* C9H11N3O2S (P-1): r²SCAN+rVV10 electron density of states mass 6.3 m_e, effective density of conduction states at 300 K 4e+20 per cm³, distance to the next conduction band 0.01 eV, hole mass 3.7 m_e, hole density of states mass 5.4 m_e, effective density of valence states at 300 K 3.2e+20 per cm³
* monoclinic C6H5ClN6 (Pc, no. 7): r²SCAN+rVV10 electron density of states mass 5.7 m_e, effective density of conduction states at 300 K 3.4e+20 per cm³, distance to the next conduction band 0.00 eV, hole mass 1.9 m_e, hole density of states mass 3.2 m_e, effective density of valence states at 300 K 1.4e+20 per cm³
* ZnNiAs2O7 (P21/c): r²SCAN+U electron density of states mass 0.35 m_e, effective density of conduction states at 300 K 5.3e+18 per cm³, distance to the next conduction band of its spin 0.79 eV, hole mass 7.1 m_e, hole density of states mass 4.6 m_e, effective density of valence states at 300 K 2.4e+20 per cm³
* tetragonal LiGaPo2 (I-42d, no. 122): r²SCAN+rVV10 electron density of states mass 0.13 m_e, effective density of conduction states at 300 K 1.2e+18 per cm³, distance to the next conduction band 1.01 eV, hole mass 0.42 m_e, hole density of states mass 0.43 m_e, effective density of valence states at 300 K 7.1e+18 per cm³
* cubic Ca3N2 (calcium nitride) (Ia-3, no. 206): DFT (r2SCAN) electron density of states mass 0.31 m_e, effective density of conduction states at 300 K 4.4e+18 per cm³, distance to the next conduction band 1.16 eV, hole mass 8.2 m_e, hole density of states mass 14 m_e, effective density of valence states at 300 K 1.3e+21 per cm³
* triclinic C11H12Cl2N2OS (P-1, no. 2): r²SCAN+rVV10 electron density of states mass 13 m_e, effective density of conduction states at 300 K 1.2e+21 per cm³, distance to the next conduction band 0.02 eV, hole mass 13 m_e, hole density of states mass 12 m_e, effective density of valence states at 300 K 9.8e+20 per cm³
* tetragonal radium vanadium oxide (Ra3VO5) (I4/mcm, no. 140): r²SCAN+U electron density of states mass 5.4 m_e, effective density of conduction states at 300 K 3.1e+20 per cm³, distance to the next conduction band of its spin 0.47 eV, hole mass 37 m_e, hole density of states mass 23 m_e, effective density of valence states at 300 K 2.8e+21 per cm³
* hexagonal Rb2SiF6 (rubidium hexafluorosilicate) (P63mc, no. 186): DFT (r2SCAN) electron density of states mass 0.52 m_e, effective density of conduction states at 300 K 9.4e+18 per cm³, distance to the next conduction band 1.71 eV, hole mass 41 m_e, hole density of states mass 34 m_e, effective density of valence states at 300 K 5e+21 per cm³
* MgInCl3 (Pnma): r²SCAN+rVV10 electron density of states mass 1.5 m_e, effective density of conduction states at 300 K 4.7e+19 per cm³, distance to the next conduction band 0.00 eV, hole mass 1.3 m_e, hole density of states mass 3.3 m_e, effective density of valence states at 300 K 1.5e+20 per cm³
* trigonal GdYCBr2 (P3m1, no. 156): r²SCAN+rVV10 electron density of states mass 0.96 m_e, effective density of conduction states at 300 K 2.4e+19 per cm³, distance to the next conduction band of its spin 3.40 eV, distance to the conduction bottom of the other spin 0.35 eV, hole mass 1.7 m_e, hole density of states mass 2.9 m_e
* monoclinic potassium indium bromide (K5InBr6) (C2/m, no. 12): r²SCAN+rVV10 electron density of states mass 0.96 m_e, effective density of conduction states at 300 K 2.4e+19 per cm³, distance to the next conduction band 0.45 eV, hole mass 5.7 m_e, hole density of states mass 7.5 m_e, effective density of valence states at 300 K 5.2e+20 per cm³
* GaAsO4 (I41md): DFT (r2SCAN) electron density of states mass 0.27 m_e, effective density of conduction states at 300 K 3.4e+18 per cm³, distance to the next conduction band 3.68 eV, hole mass 1.5 m_e, hole density of states mass 1.5 m_e, effective density of valence states at 300 K 4.7e+19 per cm³
* monoclinic C4H6O2N2 (Pc, no. 7): r²SCAN+rVV10 electron density of states mass 4.5 m_e, effective density of conduction states at 300 K 2.4e+20 per cm³, distance to the next conduction band 0.00 eV, hole mass 3.9 m_e, hole density of states mass 4.4 m_e, effective density of valence states at 300 K 2.3e+20 per cm³
* orthorhombic iron hafnium fluoride (FeHf2F11) (Ibam, no. 72): r²SCAN+U electron density of states mass 24 m_e, effective density of conduction states at 300 K 2.9e+21 per cm³, distance to the next conduction band of its spin 0.00 eV, hole mass 12 m_e, hole density of states mass 12 m_e, effective density of valence states at 300 K 1.1e+21 per cm³
* Rb3KTe2 (P-4m2): r²SCAN+rVV10 electron density of states mass 0.31 m_e, effective density of conduction states at 300 K 4.4e+18 per cm³, distance to the next conduction band 0.73 eV, hole mass 11 m_e, hole density of states mass 8.2 m_e, effective density of valence states at 300 K 5.9e+20 per cm³
* orthorhombic Tl2MnBr3Cl (Immm, no. 71): r²SCAN+U+rVV10 electron density of states mass 1.4 m_e, effective density of conduction states at 300 K 4.3e+19 per cm³, distance to the next conduction band of its spin 0.18 eV, hole mass 3.1 m_e, hole density of states mass 5.2 m_e, effective density of valence states at 300 K 3e+20 per cm³